First-principles data

Formula  Space group  System  Functional  Remark  Result  expt.
monoclinic CaYAgSe₃  P2₁/m, no. 11  -  r²SCAN  -  average Bader charge of Ag 0.11 e; average Bader charge of Ca 1.54 e; average Bader charge of Y 1.96 e; average Bader charge of Se -1.20 e  -
orthorhombic Si₄C₃Ge  Pmm2, no. 25  (001) biaxial strain, ε = +1%  r2SCAN+SOC  -  volume 12.5 Å³/atom  -
trigonal SrCa₂Te₃  P3̄m1, no. 164  -  r²SCAN  -  B_0 38 GPa  -
cubic MgHf₃N₄  Pm3̄m, no. 221  [001], [110] shear strain component = +2.4%  HSE06  -  lowest q = 0 optical phonon frequency ν_opt (minus sign if imaginary) 142.4 cm⁻¹  -
tetragonal Y₄GeS₃  I4/mmm, no. 139  -  r²SCAN  -  imaginary part of the interband dielectric function at 3 eV 6.1; imaginary part of the interband dielectric function at 5 eV 5.4  -
rhombohedral Sb2Te3  R-3m  -  HSE06+D3  -  formation energy from the elements -0.13 eV/atom  formation enthalpy = -56.5 kJ/mol (rhombohedral, 298 K)
orthorhombic Ta₃S₂  Aem2, no. 39  Se in dilute solid solution  r²SCAN  it replaces S; with a chemical potential of -2.18 eV for the replaced atom  heat of solution ΔH_sol from the pure element -1.48 eV  -
rhombohedral Na₃Rh₃SnO₈  R3̄m, no. 166  -  r2SCAN shifted to the HSE06 gap  -  optical absorption edge at 1 μm⁻¹ (direct transitions only) 3.44 eV; computed onset energy in excess of the band gap E_g 0.32 eV; optical absorption edge at 10 μm⁻¹ (direct transitions only) 3.84 eV; α at 589 nm (direct transitions only) 0.00 per μm; maximum theoretical PV efficiency for a 0.5-micrometer-thick absorber (direct absorption only) 1.6 %  -
tetragonal Au₂(O₂)F₆  I4₁/a, no. 88  -  r2SCAN+rVV10  the magnetic order is undecided  magnetization M 0.10 μ_B/atom  -
orthorhombic Ca₂Au₃  Immm, no. 71  -  r²SCAN  -  Fermi-level density of states 0.38 per eV per atom  -
monoclinic GdTa₃O₉  P2₁/m, no. 11  -  r²SCAN  -  volume 12.6 Å³/atom  -
yavapaiite (potassium iron(III) sulfate)  -  -  HSE06  -  computed minimum direct energy gap 3.67 eV  -
Ni2RhZn  I4/mmm  -  r²SCAN  -  EFG V_zz (Ni) -1.24 ×10²¹ V/m²; Ni-site field-gradient asymmetry parameter 0.00; magnitude of C_Q(Ni) 4.86 MHz; highest ν_NQR(Ni) 2.43 MHz; EFG V_zz (Rh) -2.23 ×10²¹ V/m²; Rh-site field-gradient asymmetry parameter 0.00  -
KNaTiWN4  I-4  -  LDA  doubtful: it includes the strain energy of another functional's geometry  alloy formation enthalpy from the I4̄ parent compounds K₂TiWN₄ and Na₂TiWN₄ 19.13 meV atom⁻¹  -
As2TeSeI2  Pm  -  r2SCAN+rVV10  -  hole effective mass along the b axis 0.57 m_0; hole effective mass at 16° from the normal to the bc plane 0.77 m_0; m_h* (16° from c) 2.9 m_0  -
monoclinic Pb₂NbO₂(SeO₃)₂Cl  P2₁, no. 4  -  r²SCAN  -  average Bader charge of Pb 1.49 e; average Bader charge of Nb 2.85 e; average Bader charge of Se 2.06 e; average Bader charge of Cl -0.70 e; average Bader charge of O -1.16 e  -
Li₂S(110) on a Bi₂GeO₅(100) substrate  -  -  r2SCAN+rVV10  -  interfacial work of separation 1.28 J m-2; closest atomic contact across the interface 1.90 Å; potential step due to the interface dipole -0.635 eV  -
CrSi2O7  C2  (010) surface, no spin  r²SCAN  may be polar  E_surf 1.50 J m-2  -
ScNi4Ag  F-43m  -  r²SCAN  -  free-carrier plasma frequency 3.09 eV; rms Fermi velocity ⟨v_F²⟩^(1/2) 2.41 ×10⁵ m/s; ρ_0λ product 15.9 ×10⁻¹⁶ Ω m²; degree of spin polarization of the current 16 %  -
CaMg14Ga  Amm2  -  r²SCAN  -  magnitude of C_Q(Ga) 24.0 MHz; highest ν_NQR(Ga) 12.0 MHz  -
tetragonal K₂BaNb₂O₇  I4/mmm, no. 139  -  r²SCAN  -  per-atom electron population of the occupied K(3p) states 6.0; K 3p-band center vs. VBM (occupied states) -11.95 eV; per-atom electron population of the occupied Ba(5p) states 5.9; Ba 5p-band center vs. VBM (occupied states) -10.12 eV; per-atom electron population of the occupied Nb(4d) states 2.6; Nb 4d-band center vs. VBM (occupied states) -3.51 eV  -
tetragonal RbBa₂Cr₂F₁₁  I4/mmm, no. 139  -  r2SCAN+U  -  per-atom electron population of the occupied F(2p) states 5.7; F 2p-band center vs. VBM (occupied states) -3.45 eV  -
hexagonal GdNiAl  P6̄2m, no. 189  -  r²SCAN  metallic, and in good metals electrons carry most of the heat  Wiedemann–Franz estimate of the electron thermal conductivity in PBEsol at 300 K 15 W m⁻¹ K⁻¹; K/G 2.44; speed of longitudinal sound waves 4.45 km/s; transverse acoustic velocity 2.29 km/s; Debye sound velocity v_D 2.56 km/s; T_D 289 K; minimum lattice contribution to the thermal conductivity 0.72 W m⁻¹ K⁻¹  -
orthorhombic BaAgCd₂  Cmcm, no. 63  -  r²SCAN  -  minimum Ag–Cd interatomic distance 2.92 Å; minimum Ba–Ag interatomic distance 3.23 Å  -
rhombohedral CdSnAs  R3̄m, no. 166  -  r2SCAN+rVV10  -  formation energy from the elements -0.10 eV/atom  -
Ba4FeOs2O12  R-3m  -  HSE06  -  computed band gap 0.00 eV  -
tetragonal TiPd₄  I4/m, no. 87  -  r2SCAN+SOC  -  computed band gap 0.00 eV  -
Ce2P3N7  C2/c  -  r²SCAN  -  per-atom electron population of the occupied N(2p) states 4.1; N 2p-band center vs. VBM (occupied states) -5.06 eV  -
rhombohedral Sc₂ZnAl₃  R3̄m, no. 166  -  r²SCAN  -  volume 17.6 Å³/atom  -
YMg₂ Laves phase  -  point defect V_Y⁰, Y-rich conditions  r²SCAN  -  energy of formation with atoms fixed at their unrelaxed positions 2.07 eV  -
Na6OS2  P-3m1  -  r2SCAN+D4  -  computed minimum direct band gap 2.475 eV  -
cubic VCoIrZn  F4̄3m, no. 216  -  r²SCAN  -  logarithmic volume derivative of the magnetic moment 1.12; hydrostatic bulk modulus 224 GPa  -